* tetragonal RuCo4Ga3 intermetallic (P4/mmm, #123): PET-OMat-S (machine-learned potential) unit-cell volume 96.49 Å³, number of formula units Z 1
* monoclinic ordered BiSb1.5P1.5 (C2/c, #15): r2SCAN+rVV10 unit-cell volume 3639 Å³, number of atoms in the cell 128, volume per atom 28.43 Å³
* CoNiGaAs (Pmn21): r2SCAN meta-GGA unit-cell volume 105.7 Å³, number of atoms in the cell 8
* tetragonal ZnBe2N2 (zinc beryllium nitride) (I4/mmm, #139): r2SCAN meta-GGA unit-cell volume 100.6 Å³, number of atoms in the cell 10
* monoclinic RbCdInSe3 (rubidium cadmium indium selenide) (C2/c, #15): r2SCAN+rVV10 unit-cell volume 3018 Å³, number of formula units Z 16
* orthorhombic Te2MoO9 (Cmmm, #65): DFT (PBEsol) unit-cell volume 346.6 Å³, number of atoms in the cell 24, volume per atom 14.44 Å³
* trigonal Mg2Ga2Se4S (P-3m1, #164): r2SCAN+rVV10 unit-cell volume 202.5 Å³, number of atoms in the cell 9
* orthorhombic Nb3V2W3 intermetallic (Cmmm, #65): r2SCAN+SOC unit-cell volume (Z = 2) 256.4 Å³